monoclinic MoCu$_{2}$O$_{4}$ in C2/c / r2SCAN+U / mass density: 5.47 g/cm³ / energy relative to the most stable decomposition products: 41 meV per atom